Simulation summary

## Ag2SrCaMg2Si2N6 (space group C2)
DFT-HSE06 results
conventional cell volume: 357.6 Å³
number of atoms in the cell: 28
volume per atom: 12.77 Å³

## K2HfSe3 (space group Cmc21)
DFT-PBE results
unit cell volume (Z = 4): 802.6 Å³

## rutile (titanium dioxide)
PBEsol+U results
unit cell volume (Z = 2): 63.65 Å³

## Zr2SSeTe2 (space group P3m1)
r2SCAN+D3(BJ)-ATM results
cell volume: 166.7 Å³
number of formula units Z: 1

## RbVCl3 (space group P63/mmc)
DFT-PBE results
unit-cell volume: 276.3 Å³
number of atoms in the cell: 10
volume per atom: 27.63 Å³

## Cu2Sc2STe3 (space group C2, monoclinic)
PET-OMat-S+D3(BJ) (machine-learned potential) results
unit cell volume: 354.6 Å³
number of formula units Z: 2

## Ag2HgSiSe3Te (space group Cm, monoclinic)
PET-OMAD-S (machine-learned potential) results
unit cell volume (Z = 2): 421.6 Å³

## NbRhCo4 (space group F-43m, cubic)
DFT-HSE06 results
unit-cell volume (Z = 4): 308.6 Å³

## Cd2TiSiO6 (space group P4/mmm, tetragonal)
SevenNet-l3i5 (machine-learned potential) results
unit cell volume (10 atoms): 105.6 Å³
volume per atom: 10.56 Å³

## Mn2Pd5Si (space group Pbam, orthorhombic)
DFT-r2SCAN results
remark: not the ground state
volume of the conventional unit cell (Z = 2): 232.8 Å³

## Bi2Sb4Se6Te3 (space group C2/m, monoclinic)
DFT (LDA) results
volume of the conventional unit cell (30 atoms): 837.3 Å³

## NiAlGe (space group F-43m, cubic)
optPBE-vdW results
unit-cell volume: 182.3 Å³
number of atoms in the cell: 12

## HfZrMo2S4Se4 (space group C2/m, monoclinic)
GFN1-xTB (tight binding) results
remark: doubtful: it relaxed to a cell whose proportions differ from the given one's by over 8%
volume of the unit cell: 512.9 Å³
number of atoms in the cell: 24

## Nb3W (space group Fm-3m, cubic)
DFT-r2SCAN results
unit cell volume (16 atoms): 277.6 Å³
volume per atom: 17.35 Å³

## Sr2TiNbO6 (space group P4/mmm, tetragonal)
DFT-PBEsol results
unit cell volume: 124.3 Å³
number of atoms in the cell: 10

## KSnH3 (space group Cm)
r2SCAN+rVV10 results
unit-cell volume (10 atoms): 197.4 Å³

## Rb3Ge3Br2ClI6 (space group Cm, monoclinic)
DFT (LDA) results
conventional cell volume: 1046 Å³
number of formula units Z: 2

## NaSnSb (space group P63mc, hexagonal)
r2SCAN+rVV10 results
unit cell volume: 187.1 Å³
number of atoms in the cell: 6

## ZrSnTe (space group P4/nmm, tetragonal)
r2SCAN+rVV10 results
conventional cell volume: 145.5 Å³
number of formula units Z: 2

## La3In5O12 (space group Ia-3d, cubic)
DFT-HSE06 results
unit cell volume (Z = 8): 2378 Å³

## KSrHfBiO6 (space group F-43m, cubic)
DFT-PBEsol results
unit cell volume: 562.2 Å³
number of formula units Z: 4

## Mg3SiO (space group Pm-3m, cubic)
DFT-HSE06 results
volume of the conventional unit cell: 72.96 Å³
number of atoms in the cell: 5

## SrSiOSe2 (space group P212121, orthorhombic)
r2SCAN+rVV10 results
unit-cell volume: 459.4 Å³
number of atoms in the cell: 20

## bcc lithium
PBE+D3 results
cell volume (2 atoms): 36.66 Å³